First-principles data

compound, symmetry, case, functional, cell volume per atom [Å^3/atom]
trigonal In4SSeTe2, No. 156, -0.75% biaxial strain in the (0001) plane, PET-MAD-S 1.6+D3(BJ) (machine-learned potential), 31
tetragonal chromous oxide, No. 131, -, r2SCAN+U, 12